DFT results

crystal & space group & case & method & remark & result \\
\hline
VPd3 & R-3m & - & r2SCAN meta-GGA & - & DOS within ~0.4 eV of E_F 0.933 states/eV per atom; spin polarization near E_F 53.67 %; maximum site-projected spin moment 1.762 μ_B \\
Y2Pd3RhGe4 & C222 & point defect Ni_Pd (4-fold site), 1 out of 9 & r2SCAN meta-GGA & - & DOS within ~0.4 eV of E_F 0.503 states/eV per atom \\
Hf3Sn5C4S2O2 & Pm & - & r2SCAN meta-GGA & - & DOS within ~0.4 eV of E_F 0.163 states/eV per atom \\
SrPt3Al2 & P6/mmm & point defect Si_Al, with 8.33% silicon & DFT (PBEsol) & - & DOS within ~0.4 eV of E_F 0.298 states/eV per atom \\
Mg5Au6Ga & C2/m & neutral Au vacancy (next to 6 Au, 2 Ga and 6 Mg), 24-atom cell & mBEEF & doubtful & DOS within ~0.4 eV of E_F 0.321 states/eV per atom \\
V3Ni4Si4 & Immm & Ge substituting for Si (8-fold site), 1 in 12 & r2SCAN meta-GGA & - & DOS within ~0.4 eV of E_F 0.633 states/eV per atom; spin polarization near E_F 17.74 %; maximum site-projected spin moment 1.077 μ_B \\
TiPt4Se5Te5 & P3m1 & P substituting for Te (site 2 of 5), 20% P & DFT-LDA & - & DOS within ~0.4 eV of E_F 0.400 states/eV per atom; net spin magnetic moment per cell 0.000 μ_B; maximum site-projected spin moment 0.000 μ_B \\
Hf4Zr3C7 & R3m & neutral point defect v_Hf (site 2 of 4), calculated in a cell of 42 atoms & HSE06 hybrid DFT & - & DOS within ~0.4 eV of E_F 0.213 states/eV per atom \\
Ta5Mo & Cmmm & - & HSE06 hybrid DFT & - & DOS within ~0.4 eV of E_F 0.939 states/eV per atom; G_Hill 57.94 GPa; Hill-averaged Young's modulus 159.3 GPa; highest Gamma-point phonon wavenumber of the calculated cell 193.7 cm-1; Hill-averaged Poisson ratio 0.375; polycrystalline P-wave velocity 4.289 km/s \\
Y2Cu2S5 & P4_2/m & - & DFT (PBEsol) & - & DOS within ~0.4 eV of E_F 0.301 states/eV per atom; elastic tensor component C11 109.4 GPa; elastic tensor component C12 67.31 GPa; elastic tensor component C13 57.77 GPa; elastic tensor component C33 165.3 GPa; elastic tensor component C44 -9.31 GPa \\
ordered Hf0.5Ti0.5WO4 & Cmm2 & - & BLYP & - & DOS within ~0.4 eV of E_F 0.395 states/eV per atom \\
Au4Ag & C2/m & - & DFT (PBEsol) & - & DOS within ~0.4 eV of E_F 0.262 states/eV per atom \\
Ge2Si3C2 & R3m & under 6 GPa & r2SCAN meta-GGA & - & DOS within ~0.4 eV of E_F 0.140 states/eV per atom \\
Ti3Ga2N & P4_132 & - & DFT (PBEsol) & - & DOS within ~0.4 eV of E_F 0.692 states/eV per atom \\
W6Ni7 & R-3m & - & r2SCAN meta-GGA & - & DOS within ~0.4 eV of E_F 1.024 states/eV per atom \\
In2SnSe & Pmn21 & - & BEEF-vdW & doubtful & DOS within ~0.4 eV of E_F 0.147 states/eV per atom \\
NiAl2 & Fm-3m & - & r2SCAN meta-GGA & - & DOS within ~0.4 eV of E_F 0.438 states/eV per atom; highest Gamma-point phonon wavenumber of the calculated cell 333.6 cm-1 \\
BaPdAg & P-6m2 & point defect Cd_Ag, 1 out of 12 & r2SCAN meta-GGA & - & DOS within ~0.4 eV of E_F 0.352 states/eV per atom \\
TiMoCN & P-6 & - & optB88-vdW & - & DOS within ~0.4 eV of E_F 0.453 states/eV per atom \\
IrGe4 & P3_121 & - & rev-vdW-DF2 & - & DOS within ~0.4 eV of E_F 0.243 states/eV per atom \\
Ta4WTe10 & R3m & - & N12 & - & DOS within ~0.4 eV of E_F 0.597 states/eV per atom \\
HfSnS2 & R-3m & - & SG4 & - & DOS within ~0.4 eV of E_F 0.433 states/eV per atom \\
TaNb2WSe8 & Pmm2 & - & PBEsol+SOC & - & DOS within ~0.4 eV of E_F 0.577 states/eV per atom \\
ordered TiSSe0.75Te0.25 & P3m1 & - & rev-vdW-DF2 & - & DOS within ~0.4 eV of E_F 0.418 states/eV per atom \\